First-principles data

1. cobalt aluminum boride Co10AlB3 (Fm-3m, no. 225): DFT-r2SCAN volume of the unit cell (112 atoms) 1107 Å³, volume per atom 9.880 Å³